formula  symmetry  theory  result
monoclinic Ca-Ag-Zn compound Ca2AgZn2  C2/c, #15  r²SCAN  unit cell volume 460.8 Å³; number of formula units Z 4
monoclinic scandium gallium nitride (ScGaN2)  C2/m, #12  MACE-MPA-0 (machine-learned potential)  unit cell volume 170.3 Å³; number of formula units Z 4
orthorhombic W3Al2O12  -  r²SCAN  unit cell volume 1049 Å³; number of atoms in the cell 68; volume per atom 15.42 Å³
orthorhombic scandium aluminum nitride (ScAlN2)  Pna21, #33  GGA-PBE  unit cell volume 197.2 Å³; number of formula units Z 4
orthorhombic lithium silver sulfide (LiAgS)  Cmme, #67  r²SCAN  unit cell volume (Z = 4) 227.6 Å³
monoclinic Hf2SSeTe2  Pm, #6  HSE06+D3(BJ)  unit cell volume 152.7 Å³; number of formula units Z 1
monoclinic PbLi2GeTeS2Se  Cm, #8  GGA-PBEsol  unit cell volume 361.4 Å³; number of atoms in the cell 16; volume per atom 22.59 Å³
tetragonal cesium silver manganese selenide (CsAgMnSe2)  I-4m2, #119  r²SCAN+rVV10  unit cell volume 270.3 Å³; number of atoms in the cell 10